- BaNiSb₂ [Fmm2, #42]: r2SCAN+rVV10 unit-cell volume (32 atoms) 900.2 Å³
- NbF₅ [P4/n, #85]: rev-vdW-DF2 unit-cell volume (Z = 2) 166.8 Å³